Calculated properties

According to DFT-PBEsol, β-digallium triselenide (Ga2Se3) (Cc, No. 9) has a minimum optical phonon frequency ω_min at the Γ point (imaginary modes negative) of 46.56 cm⁻¹, a directionally averaged linear coefficient of thermal expansion (CTE) at 300 K of 10.29 ppm/°C, a thermodynamic Grüneisen parameter γ_th at 300 K of 0.611, a C_P(T = 300 K) of 118.55 J/(mol K) and a S(298.15 K) of 185.25 J/(mol K). As measured, it has a linear thermal expansion coefficient of 8.9 10⁻⁶/K (monoclinic). As measured, Ga2Se3 (phase not stated) has a heat capacity of 27.786 cal/(mol K) (298 K). As measured, Ga2Se3 (α, F-43m) has a standard entropy of 180 J/(mol K) (298 K).